At the r2SCAN level, HfTeSe [P3m1] shows a mass density of 7.21 g/cm3, a ΔE vs. competing phases of 8 meV per atom and a cohesion energy of 4.99 eV atom⁻¹.
According to r2SCAN+rVV10, BaThTe4 [Cmcm] has a mass density of 6.58 g/cm3, a ΔE vs. competing phases of 45 meV per atom, a cohesion energy of 4.53 eV atom⁻¹ and a density of states at the Fermi level of 0.12 per eV per atom.
At the PBEsol level, C15 LaNi$_2$ shows a mass density of 8.996 g/cm3, a mean nearest-neighbour (NN) spacing of 2.705 Å, a unit-cell edge length a of 7.233 Å and a mean distance between the lanthanum site and the 16 closest atoms of 3.032 Å. In experiments on it, a = 7.34 Å (C15).
According to r2SCAN, defect pyrochlore silver antimonate has a mass density of 6.78 g/cm3 and a cohesion energy of 3.94 eV atom⁻¹.
According to r2SCAN+U, CuNiF$_5$ [P$\bar{1}$] has a mass density of 4.74 g/cm3.
At the r2SCAN level, Sm$_2$Bi$_4$O$_9$ [Ibam] shows a mass density of 8.13 g/cm3 and a ΔE vs. competing phases of -7 meV per atom.
At the r2SCAN+rVV10 level, Cs$_2$PdF$_4$ [P4/mmm] shows a mass density of 4.49 g/cm3 and a cohesion energy of 3.77 eV atom⁻¹.
According to r2SCAN, LaIrIn [Pnma] has a mass density of 10.66 g/cm3, a ΔE vs. competing phases of -21 meV per atom, a cohesion energy of 5.26 eV atom⁻¹ and a density of states at the Fermi level of 0.59 per eV per atom.
According to r2SCAN+rVV10, BaCrAs [P4/nmm] has a mass density of 5.74 g/cm3, a ΔE vs. competing phases of 112 meV per atom, a cohesion energy of 3.79 eV atom⁻¹ and a density of states at the Fermi level of 0.08 per eV per atom.
According to PBEsol, CaMgSn$_2$ [P4/mmm] has a mass density of 5.08 g/cm3 and a density of states at the Fermi level of 0.41 per eV per atom.
According to r2SCAN+rVV10, zirconium silicon telluride (ZrSiTe) [P$\bar{6}$m2] has a mass density of 5.48 g/cm3, a cohesion energy of 5.18 eV atom⁻¹ and a density of states at the Fermi level of 0.286 per eV per atom. In the lab, ZrSiTe (tetragonal, P4/nmm) shows a density of 6.309 g/cm³ (X-ray density from lattice parameters).
According to r2SCAN+rVV10, Pb$_5$O$_4$S [P2$_1$/m] has a mass density of 8.83 g/cm3, a ΔE vs. competing phases of 23 meV per atom and a cohesion energy of 4.13 eV atom⁻¹.
At the r2SCAN+U level, Li3Fe2SnO6 [P-1] shows a mass density of 4.95 g/cm3 and a ΔE vs. competing phases of 37 meV per atom.
At the r2SCAN+D4 level, SiIBr [Pnma] shows a mass density of 3.73 g/cm3 and a ΔE vs. competing phases of 37 meV per atom.
At the r2SCAN level, Fe$_2$Ni$_3$Be [P4/mmm] shows a mass density of 7.95 g/cm3, a cohesion energy of 4.72 eV atom⁻¹ and a density of states at the Fermi level of 0.447 per eV per atom.
At the r2SCAN level, PtBeSi [F$\bar{4}$3m] shows a mass density of 8.99 g/cm3, a cohesion energy of 5.23 eV atom⁻¹ and a density of states at the Fermi level of 0.37 per eV per atom.
According to PBEsol, ZrTiO4 [I-4m2] has a mass density of 4.400 g/cm3, a mean nearest-neighbour (NN) spacing of 1.980 Å, an average nearest-neighbor distance around Ti (CN = 6) of 1.974 Å and an average nearest-neighbor distance around Zr (CN = 6) of 2.074 Å. In the lab, ZrTiO4 (orthorhombic, Pbcn) shows a density of 5.15 g/cm³ (theoretical density from unit cell).
According to r2SCAN+D4, ordered PSe$_{0.5}$S$_{0.5}$ [C2/c] has a mass density of 2.89 g/cm3 and a ΔE vs. competing phases of 46 meV per atom.
According to r2SCAN, LiSr$_3$SbO$_6$ [R$\bar{3}$c] has a mass density of 5.23 g/cm3, a ΔE vs. competing phases of -52 meV per atom and a cohesion energy of 5.03 eV atom⁻¹.
According to r2SCAN, Rh$_5$AuAl$_4$ [P4/mmm] has a mass density of 9.92 g/cm3, a cohesion energy of 5.41 eV atom⁻¹ and a density of states at the Fermi level of 0.309 per eV per atom.
At the r2SCAN+rVV10 level, InMo$_3$Te$_3$ [P6$_3$/m] shows a mass density of 7.35 g/cm3 and a cohesion energy of 4.30 eV atom⁻¹.
According to PBEsol, NiTiS$_2$ [P3m1] has a mass density of 4.72 g/cm3 and a density of states at the Fermi level of 0.09 per eV per atom.
According to r2SCAN+rVV10, cesium dihydrogen phosphate (CsH$_2$PO$_4$) [Fdd2] has a mass density of 3.32 g/cm3, a ΔE vs. competing phases of -12 meV per atom and a cohesion energy of 4.55 eV atom⁻¹. Measurements on CsH2PO4 (monoclinic, P21/m) find a density of 3.2 g/cm³.
According to PBE, LaCdSn [P6$_3$/mmc] has a mass density of 7.27 g/cm3, a ΔE vs. competing phases of 49 meV per atom, a cohesion energy of 3.29 eV atom⁻¹ and a density of states at the Fermi level of 0.74 per eV per atom.
According to r2SCAN+U, Ba$_2$LuWO$_6$ [I4/mmm] has a mass density of 8.31 g/cm3 and a ΔE vs. competing phases of 4 meV per atom.
At the r2SCAN+rVV10 level, CsK$_2$Au$_3$Bi$_2$ [R$\bar{3}$m] shows a mass density of 7.94 g/cm3, a ΔE vs. competing phases of -15 meV per atom and a cohesion energy of 2.83 eV atom⁻¹.
According to r2SCAN+U, TlNiO3 [P21/c] has a mass density of 9.63 g/cm3 and a ΔE vs. competing phases of 43 meV per atom.
At the PBEsol level, PtAlCu$_2$ [I$\bar{4}$m2] shows a mass density of 11.27 g/cm3, a mean nearest-neighbour (NN) spacing of 2.623 Å, a unit-cell edge length a of 3.737 Å, a lattice constant c of 7.366 Å and a mean distance between the aluminum site and the 12 closest atoms of 2.630 Å.
At the r2SCAN level, CsGaTeSe [Immm] shows a mass density of 4.36 g/cm3, a ΔE vs. competing phases of 24 meV per atom and a cohesion energy of 3.09 eV atom⁻¹.
At the r2SCAN+rVV10 level, Rb$_3$Ru$_4$P$_5$ [Im$\bar{3}$m] shows a mass density of 4.85 g/cm3, a ΔE vs. competing phases of 99 meV per atom, a cohesion energy of 4.49 eV atom⁻¹ and a density of states at the Fermi level of 0.32 per eV per atom.
At the r2SCAN+D4 level, PtHf$_2$Se$_4$S$_2$ [P3m1] shows a mass density of 7.29 g/cm3 and a ΔE vs. competing phases of 7 meV per atom.
According to r2SCAN, MoTcRuZn [P4/nmm] has a mass density of 10.52 g/cm3, a ΔE vs. competing phases of 63 meV per atom, a cohesion energy of 4.94 eV atom⁻¹ and a density of states at the Fermi level of 0.85 per eV per atom.